| Compound | Method | Interface spacing [Å] |
|---|---|---|
| Bi(0001)–YTaO4(−111) interface | r2SCAN+rVV10 | 2.52 |